r2SCAN meta-GGA gives Cu1 O8 W2 Zn1 (P1) a shear modulus of 52.8 GPa, an elastic modulus of 139 GPa, a Poisson's ratio (μ) of 0.31, a crystallographic density D_x of 7.83 g/cm^3, a bulk modulus −V(∂P/∂V) of 99.0 GPa and an A^U of 1.6.